First-principles data

Crystal; Space group; System; Theory; Remark; Result; observed
Sr₈PtAu₂; C2/m; -; r2SCAN; -; "E above hull 20 meV/atom; cohesive energy Ec 2.96 eV/atom; total density of states (TDOS) at EF 0.67 per eV per atom; bare Sommerfeld coefficient 17.3 mJ/(mol K²); density 4.64 g/cc; formation enthalpy with spin-orbit coupling -0.506 eV/atom"; -
MnRhPtZn; F4̄3m; -; r2SCAN; -; "E above hull 14 meV/atom; cohesive energy Ec 4.54 eV/atom; total density of states (TDOS) at EF 0.37 per eV per atom; bare Sommerfeld coefficient 3.48 mJ/(mol K²); density 12.4 g/cc; formation enthalpy with spin-orbit coupling -0.573 eV/atom"; -
Cs₃Bi₄; Immm; -; r²SCAN, harmonic; -; "vibrational contribution to the entropy at 298 K using the r²SCAN functional 441.7 J/(mol K); maximum Γ-point phonon frequency ω_max (r²SCAN, no non-analytic term correction) 114 cm-1; r2SCAN imaginary soft-mode frequency (most negative value, 0 if none) 0 cm-1; min. optical phonon freq. at Γ (DFT-r2SCAN, neg. if imag.) 7 cm-1; avg. phonon freq. (DFT, r2SCAN) 52 cm-1; zero-point energy EZP from r2SCAN phonons 9.7 meV/atom"; -
CuPdPtS₄; Imma; -; r2SCAN; -; "E above hull 32 meV/atom; cohesive energy Ec 4.02 eV/atom; total density of states (TDOS) at EF 0.24 per eV per atom; bare Sommerfeld coefficient 3.92 mJ/(mol K²); density 6.60 g/cc; formation enthalpy with spin-orbit coupling -0.380 eV/atom"; -
W₂TaNbC₄; Pmmm; on the lattice of Ti2TaNbC4; PBEsol+DMFT; -; coefficient of the T-linear term in the electronic heat capacity 7.680 mJ/(mol K²); -
Ta2RuN3; P-62m; -; PBEsol+DMFT; -; coefficient of the T-linear term in the electronic heat capacity 7.962 mJ/(mol K²); -
Ti₈Ta₂Rh; C2/m; -; r2SCAN; -; "E above hull 42 meV/atom; cohesive energy Ec 5.49 eV/atom; total density of states (TDOS) at EF 1.00 per eV per atom; bare Sommerfeld coefficient 26.0 mJ/(mol K²); density 7.58 g/cc; formation enthalpy with spin-orbit coupling -0.143 eV/atom"; -
La₂RuZn₆; C2/m; -; r2SCAN; -; "E above hull 84 meV/atom; cohesive energy Ec 2.84 eV/atom; total density of states (TDOS) at EF 0.37 per eV per atom; bare Sommerfeld coefficient 7.74 mJ/(mol K²); density 7.34 g/cc"; -
La₆BiSb₅; C2/m; -; r²SCAN+rVV10; -; "E above hull 0.0 meV/atom; cohesive energy Ec 4.98 eV/atom; total density of states (TDOS) at EF 0.07 per eV per atom; bare Sommerfeld coefficient 2.0 mJ/(mol K²); density 6.51 g/cc; formation enthalpy with spin-orbit coupling -1.488 eV/atom"; -
Mg8In2Sb; C2/m; -; r2SCAN; -; "E above hull 92 meV/atom; cohesive energy Ec 2.02 eV/atom; total density of states (TDOS) at EF 0.40 per eV per atom; bare Sommerfeld coefficient 10.4 mJ/(mol K²); density 3.64 g/cc; formation enthalpy with spin-orbit coupling -0.107 eV/atom"; -
Nb₂SnC MAX phase; -; -; Eliashberg theory (on r²SCAN's linear response, with PBEsol's spin-orbit correction); -; "Sommerfeld constant from r2SCAN with any spin-orbit coupling correction included 5.53 mJ/(mol K²); superconducting transition temperature from anisotropic Eliashberg theory in r2SCAN, including any correction for spin-orbit coupling 1.3 K; λe-ph 0.47; r2SCAN superconducting transition temperature from isotropic Eliashberg theory including any spin-orbit correction 1.1 K; r2SCAN London penetration depth λL in the clean limit, including any SOC correction 44 nm; intrinsic coherence length ξ0 (r²SCAN, SOC-corrected where applicable) 551 nm"; Sommerfeld coefficient 3.148 mJ/(mol K²) (MAX phase, low-temperature heat capacity)
tantalum titanium silicon oxide glass (Ta₀.₇₈Ti₀.₁₇Si₀.₀₅O₂.₃₉); -; -; r²SCAN+rVV10; a learned potential made the glass; "S_vib(300 K) 2.38 k_B per atom; zero-point vibrational energy 73.4 meV/atom"; -
Rb₂As₃; Fmmm; -; r²SCAN+rVV10; -; "heat capacity Cv at 50 K 68.5 J/(mol K); heat capacity Cv at 100 K 98.5 J/(mol K); heat capacity Cv at 200 K 116.0 J/(mol K); heat capacity Cv at 298 K 120.5 J/(mol K); heat capacity Cv at 600 K 123.5 J/(mol K); heat capacity Cv at 1000 K 124.5 J/(mol K)"; -
CuAl₂Si₂O₇F₂; Pnma; -; r2SCAN; -; "entropy of lattice vibrations at 50 K 6 J/(mol K); entropy of lattice vibrations at 100 K 31 J/(mol K); entropy of lattice vibrations at 200 K 106 J/(mol K); entropy of lattice vibrations at 298 K 185 J/(mol K); entropy of lattice vibrations at 600 K 372 J/(mol K); entropy of lattice vibrations at 1000 K 536 J/(mol K)"; -
VCoNiZn; F-43m; -; r2SCAN; -; "E above hull 25 meV/atom; cohesive energy Ec 4.06 eV/atom; total density of states (TDOS) at EF 0.26 per eV per atom; bare Sommerfeld coefficient 2.48 mJ/(mol K²); density 8.30 g/cc"; -
ScFePt₆; P4/mmm; -; r2SCAN; -; "E above hull 5 meV/atom; cohesive energy Ec 6.05 eV/atom; total density of states (TDOS) at EF 0.63 per eV per atom; bare Sommerfeld coefficient 11.84 mJ/(mol K²); density 17.33 g/cc; formation enthalpy with spin-orbit coupling -0.677 eV/atom"; -